Computed values

Crystal; Symmetry; Theory; Result
Cd8S5Se3; P3m1; PET-OMat-S (machine-learned potential); "volume of the conventional unit cell (16 atoms) 440.1 Å³; volume per atom 27.51 Å³"
Rb2AuI; Cmcm, #63; r²SCAN; "volume of the conventional unit cell 696.2 Å³; number of formula units Z 4"
CaCrCuAs2; I-4m2, #119; r²SCAN; "volume of the conventional unit cell 191.2 Å³; number of atoms in the cell 10; volume per atom 19.12 Å³"
BaAu2GaSn; P4/nmm, #129; r²SCAN; volume of the conventional unit cell (10 atoms) 245.6 Å³